First-principles data

When Hg2SSe (Amm2) is calculated with rev-vdW-DF2, the unit-cell volume is 190.4 Å³ and the number of formula units Z is 2.
When rutile SnO2 (P42/mnm) is calculated with AM05, the unit-cell volume is 73.46 Å³ and the number of atoms in the cell is 6.
We ran r²SCAN on TiNbMnRu (P4mm) and found that its unit-cell volume is 57.46 Å³ and its number of atoms in the cell is 4.
When Cu5S4Se (R3m) is calculated with PET-OMat-S (machine-learned potential), the unit-cell volume (hexagonal axes) is 546.0 Å³ and the number of formula units Z is 3.
We ran r²SCAN+rVV10 on ZnIn2SnO6 (R3) and found that its unit-cell volume (hexagonal axes, Z = 3) is 358.8 Å³.
When ScPt7 (Fm-3m) is calculated with PBEsol, the unit-cell volume is 487.9 Å³ and the number of atoms in the cell is 32.
When La6Au5Sn (Cmmm) is calculated with r²SCAN, the unit-cell volume is 660.0 Å³ and the number of formula units Z is 2.
When δ-NbNi3 is calculated with MACE-MPA-0 (machine-learned potential), the unit-cell volume is 99.69 Å³ and the number of atoms in the cell is 8.
We ran r²SCAN on GdIrSb (Pnma) and found that its unit-cell volume is 258.8 Å³ and its number of formula units Z is 4.
We ran MACE-MPA-0 (machine-learned potential) on TiSn3O8 (P3m1) and found that its unit-cell volume (12 atoms) is 344.5 Å³.
We ran LDA on KMgPCl6 (P312) and found that its unit-cell volume is 227.5 Å³ and its number of formula units Z is 1.
When YAuZnGa2 (I-4m2) is calculated with r²SCAN, the unit-cell volume is 186.7 Å³ and the number of atoms in the cell is 10.